Simulation summary

PBEsol, from the optical spectrum gives Ba3Ca4Pt [R-3m] (wavelength: 800, thickness: 10) a plasma energy of the free electrons of 2.37 eV.

r2SCAN, from the optical spectrum gives Mg3NiPt2Sn3 [I-4m2] (wavelength: 633, thickness: 10) a plasma energy of the free electrons of 6.52 eV.

r2SCAN+rVV10, from the optical spectrum gives KNa2MgP [P4/nmm] a plasma energy of the free electrons of 3.38 eV.

r2SCAN, from the optical spectrum gives AgPd2Te3Se3 [R3] (wavelength: 633, thickness: 10) a plasma energy of the free electrons of 4.63 eV.

r2SCAN, from the optical spectrum predicts that KBa2Bi3O9 [P-3m1] has a plasma energy of the free electrons of 3.74 eV.

r2SCAN, from the optical spectrum gives CaMgPt2 [P4/mmm] a plasma energy of the free electrons of 6.00 eV.

r2SCAN+rVV10, from the optical spectrum gives CdTaS2 [P63/mmc] a plasma energy of the free electrons of 4.08 eV.

PBEsol, from the optical spectrum predicts that PtAlGe [Pnma] (wavelength: 633, thickness: 10) has a plasma energy of the free electrons of 5.74 eV.

PBEsol, from the optical spectrum predicts that BaMg2RhH8 [Pmmm] (wavelength: 633, thickness: 10) has a plasma energy of the free electrons of 3.49 eV.

r2SCAN, from the optical spectrum gives SrMg2Pt [Cmcm] a plasma energy of the free electrons of 4.28 eV.

r2SCAN, from the optical spectrum gives YbRu2As2 [I4/mmm] (wavelength: 633, thickness: 10) a plasma energy of the free electrons of 3.44 eV.

PBEsol, from the optical spectrum gives Pt3Ga2Al3Si [Imm2] (wavelength: 532, thickness: 10) a plasma energy of the free electrons of 6.76 eV.

PBEsol, from the optical spectrum predicts that BiTe2 [P-3m1] (wavelength: 250, thickness: 10) has a plasma energy of the free electrons of 7.83 eV.

r2SCAN, from the optical spectrum predicts that Li12Zn3Al3Sn2 [R3m] has a plasma energy of the free electrons of 5.14 eV.

r2SCAN, from the optical spectrum predicts that CaZnAl [Pnma] has a plasma energy of the free electrons of 3.90 eV.

r2SCAN, from the optical spectrum predicts that BaGaGe [P-6m2] has a plasma energy of the free electrons of 3.83 eV.

r2SCAN, from the optical spectrum gives NbSb2S2 [P-6m2] a plasma energy of the free electrons of 6.30 eV.

r2SCAN, from the optical spectrum predicts that Li2Pt3Cd7 [P-3m1] has a plasma energy of the free electrons of 7.08 eV.

r2SCAN, from the optical spectrum predicts that Li15Cu8Si8 [R3m] has a plasma energy of the free electrons of 5.52 eV.

r2SCAN+rVV10, from the optical spectrum gives Cs2Ag3BH4 [P3m1] a plasma energy of the free electrons of 4.18 eV.

r2SCAN, from the optical spectrum predicts that Li5Hg3 [R-3m] has a plasma energy of the free electrons of 5.94 eV.

r2SCAN, from the optical spectrum gives MgIr7 [Fm-3m] a plasma energy of the free electrons of 7.49 eV.

PBEsol, from the optical spectrum gives YNi2Zn3 [P6/mmm] (wavelength: 633, thickness: 10) a plasma energy of the free electrons of 5.62 eV.

r2SCAN, from the optical spectrum gives MgCu2Al [Fm-3m] a plasma energy of the free electrons of 7.77 eV.

r2SCAN, from the optical spectrum gives Na7CdPb [F222] a plasma energy of the free electrons of 3.82 eV.

r2SCAN, from the optical spectrum gives CaIn7Sn [P3m1] a plasma energy of the free electrons of 5.32 eV.

r2SCAN+rVV10, from the optical spectrum predicts that NaSn2As2 [R-3m] has a plasma energy of the free electrons of 2.74 eV.

r2SCAN+rVV10, from the optical spectrum predicts that ZrI2Cl [Cmcm] has a plasma energy of the free electrons of 2.31 eV.

r2SCAN, from the optical spectrum gives SrAlGe [P-6m2] a plasma energy of the free electrons of 4.05 eV.

PBEsol, from the optical spectrum gives LiCaCd [Imma] (wavelength: 633, thickness: 10) a plasma energy of the free electrons of 5.19 eV.

r2SCAN+rVV10, from the optical spectrum predicts that ThNiAsN [P4/nmm] has a plasma energy of the free electrons of 3.82 eV.

r2SCAN, from the optical spectrum predicts that PdAs [Pm-3m] has a plasma energy of the free electrons of 8.19 eV.